First-principles data

According to HSE06, the (001) surface of LaYS3 (P21/m) (ending in La over S, from the bulk band edges) has a surface ionization energy of 5.13 eV.
At the r2SCAN level, Ge1 Na2 S3 (P2_1/c) shows a hole mass (along c) of 0.48 m_e, a hole mass (along b) of 1.5 m_e and a hole mass (normal to the bc plane) of 4.4 m_e.
At the r2SCAN+rVV10 level, Br6 Na3 Sc1 (P-31c) (remark: without LO-TO splitting) shows a highest zone-center phonon frequency of 292 cm-1.
At the r2SCAN level, Ir2 Ru1 (I4/mmm) shows a states at Fermi level with spin-orbit coupling of 0.80 per eV per atom and a cohesive energy with spin-orbit coupling of 6.34 eV/atom.
According to PET-OMat-S (machine-learned potential), LaPd2Sn (R-3m) has a lowest optical phonon at the zone centre (negative if imaginary) of 48.80 cm⁻¹.
At the r2SCAN level, Mo1 Ru1 (C2/m) shows a field gradient Vzz (Mo) of -3.07 ×10²¹ V/m², a field gradient's asymmetry (Mo) of 0.67, a quadrupole coupling size (Mo) of 1.64 MHz, a highest NQR line (Mo) of 0.457 MHz, a field gradient Vzz (Ru) of 2.19 ×10²¹ V/m² and a field gradient's asymmetry (Ru) of 0.88.
At the EAM (force field) level, Ta3Ni (Pm-3n) (on the lattice of Ta3Pd) shows a lowest optical phonon at the zone centre (negative if imaginary) of 57.50 cm⁻¹.
According to r2SCAN, Ba2 Cr1 N4 Sr1 (Pmmn) has a hole mass (along b) of 0.60 m_e, a hole mass (along c) of 4.6 m_e and a hole mass (along a) of 6.7 m_e.
At the r2SCAN+rVV10 shifted to the HSE06 gap level, I4 Li1 Na3 (Cmmm) shows an onset of direct absorption at 1 per μm of 4.88 eV, a theoretical onset above band gap of 0.02 eV, an onset of direct absorption at 10 per μm of 5.70 eV, a direct absorption at 589 nm of 0.00 per μm and an efficiency of an ideal solar cell 0.5 μm thick by direct absorption of 0.0 %.
According to r2SCAN+U, Ba1 Cr5 La5 O18 Ti1 (P3) has a formation energy of -3.23 eV/atom.
At the r2SCAN+rVV10 level, Ag2 Cl6 Tc1 (R-3) shows a mean electron effective mass of 2.80 m_e.
According to r2SCAN+rVV10, Br3 Ce2 O1 (C2/m) has a volume of 27.3 Å³/atom.
At the PBEsol+SOC level, a 2D sheet of S2 Se2 Sn1 V1 (P2/m) (1 ML) shows a density of states within about 0.2 eV of the Fermi level of 0.543 states/eV per atom, a largest spin moment on one atom of 0.979 μB and a largest orbital moment on one atom, in size of 0.023 μB.
At the LDA level, Co4 Sc1 Zn1 (F-43m) shows a net magnetic moment of 0.67 μB/atom.
According to LDA, S1 Se1 Tl1 Y1 (P-6m2) has a lowest optical phonon at the zone centre (negative if imaginary) of 37.84 cm⁻¹.
At the r2SCAN level, Co2 Hf2 Ni5 (C2/m) shows a states at the Fermi level of 0.64 per eV per atom.
According to r2SCAN, Cu and Si on each other's sites in Hf2CuSi4 (Cmcm) (charge: 0) has an energy to exchange two nearby atoms of 0.73 eV.
Measurements on unstrained ZrS3 (P21/m) find a highest zone-centre phonon of 530 cm⁻¹ (298 K, Ag mode, Raman). According to PET-OMat-S+D3(BJ) (machine-learned potential), ZrS3 (zirconium trisulfide) (P2_1/m) (uniaxial strain ε = +3% along [010]) (remark: without LO-TO splitting) has a highest zone-center phonon frequency of 520 cm-1.
According to WC, SrHfAu2 (P4/mmm) (on the lattice of SrHfPd2) has a density of states within about 0.2 eV of the Fermi level of 0.772 states/eV per atom.
According to optB88-vdW, La2ZrScGe2 (Immm) (at 8 GPa) has a theoretical band gap of 0.00 eV.
According to r2SCAN with HSE06 band edges, W on the Ta site in Co1 O6 Sr2 Ta1 (Fm-3m) (remark: further charges may be stable) has a zero phonon line (hole capture at charge 0) of 3.30 eV, a relaxation energy (hole capture at charge 0) of 0.67 eV, a mean phonon energy (hole capture at charge 0) of 92 meV, a lower bound on the Huang Rhys factor (hole capture at charge 0) of 7.3, a classical barrier to nonradiative capture (hole capture at charge 0) of 2.57 eV and an emission peak if radiative (hole capture at charge 0) of 2.63 eV.
According to r2SCAN, Al7 Cu2 Y3 (R-3m) has an electrons per atom (filled shells, Y 4d) of 2.2, a band centre from the Fermi level (filled shells, Y 4d) of -1.96 eV, an electrons per atom (filled shells, Cu 3d) of 9.7, a band centre from the Fermi level (filled shells, Cu 3d) of -3.79 eV, an electrons per atom (filled shells, Al 3p) of 2.4 and a band centre from the Fermi level (filled shells, Al 3p) of -3.28 eV.
According to r2SCAN, Ca1 Mn5 P3 (Cmcm) has a field gradient Vzz (Ca) of -1.06 ×10²¹ V/m², a field gradient's asymmetry (Ca) of 0.98, a quadrupole coupling size (Ca) of 1.04 MHz and a highest NQR line (Ca) of 0.200 MHz.
According to r2SCAN, Ca2 Ga3 Pd4 Sc1 (P-4m2) has an interband ε2 (3 eV) of 7.2 and an interband ε2 (5 eV) of 6.0.